Calculated properties

Ir3Au [R-3m]; r²SCAN; volume of the conventional unit cell (hexagonal axes, Z = 3) 179.5 Å³
Ga4 O8 Si1 [No. 12]; r²SCANh; volume of the conventional unit cell 269.4 Å³; number of formula units Z 2
SrCaNb<sub>2</sub>O<sub>6</sub> (strontium calcium niobium oxide) [No. 123]; MACE-MPA-0 (machine-learned potential); volume of the conventional unit cell 133.6 Å³; number of formula units Z 1
W3Se3S2Te [Cm]; r²SCAN+D3(BJ); volume of the conventional unit cell 368.8 Å³; number of atoms in the cell 18; volume per atom 20.49 Å³
Mn2NF [C2/m]; r²SCAN; volume of the conventional unit cell 187.0 Å³; number of atoms in the cell 16
MnO [P63/mmc]; PBE+U; volume of the conventional unit cell 184.2 Å³; number of formula units Z 8
chromium silicon telluride [No. 148]; r²SCAN+rVV10; volume of the conventional unit cell (hexagonal axes, Z = 6) 837.0 Å³
LuMnVO4 [P4122]; r²SCAN; volume of the conventional unit cell (Z = 4) 341.0 Å³
intermetallic Ti<sub>3</sub>Ir [No. 123]; GGA-PBEsol; volume of the conventional unit cell 60.22 Å³; number of formula units Z 1
Al4TeSeS2 [P3m1]; PET-OMat-S+D3(BJ) (machine-learned potential); volume of the conventional unit cell 386.0 Å³; number of atoms in the cell 16; volume per atom 24.12 Å³
NaLuTi2O6 [Amm2]; PBEsol+U; volume of the conventional unit cell (20 atoms) 229.1 Å³
Mo1 S1 Se1 [No. 164]; PBE+rVV10L; volume of the conventional unit cell (Z = 2) 116.8 Å³; volume per atom 19.47 Å³
C2 Ge1 Si2 [No. 160]; rev-vdW-DF2; volume of the conventional unit cell (hexagonal axes) 381.4 Å³; number of atoms in the cell 30; volume per atom 12.71 Å³
TaNb3 [Fm-3m]; MACE-MPA-0 (machine-learned potential); volume of the conventional unit cell 292.4 Å³; number of formula units Z 4
intermetallic La<sub>2</sub>Pd<sub>3</sub>Ga [No. 69]; r²SCAN; volume of the conventional unit cell (48 atoms) 1089 Å³; volume per atom 22.69 Å³
HfWO<sub>5</sub> (hafnium tungsten oxide) [No. 38]; GGA-PBEsol; volume of the conventional unit cell (14 atoms) 196.4 Å³
4H-tin diselenide [No. 186]; r²SCAN+rVV10; volume of the conventional unit cell (Z = 2) 157.8 Å³
intermetallic Mn<sub>2</sub>IrPd<sub>2</sub>Be [No. 6]; r²SCAN; volume of the conventional unit cell 160.4 Å³; number of formula units Z 2; volume per atom 13.37 Å³
intermetallic PdAgCd<sub>2</sub> [No. 225]; GGA-PBEsol; volume of the conventional unit cell (Z = 4) 275.8 Å³
hexagonal yttria [No. 164]; TM; volume of the conventional unit cell (5 atoms) 67.55 Å³; volume per atom 13.51 Å³
LaRh<sub>3</sub>B<sub>2</sub> (lanthanum rhodium boride) [No. 191]; r²SCAN; volume of the conventional unit cell 81.84 Å³; number of formula units Z 1; volume per atom 13.64 Å³
Zr4VMo5Ir2 [Amm2]; r²SCAN; volume of the conventional unit cell (24 atoms) 421.4 Å³
ScInTe<sub>3</sub> (scandium indium telluride) [No. 36]; optB86b-vdW; volume of the conventional unit cell (Z = 4) 653.0 Å³
YHg [Pm-3m]; r²SCAN; volume of the conventional unit cell 51.11 Å³; number of atoms in the cell 2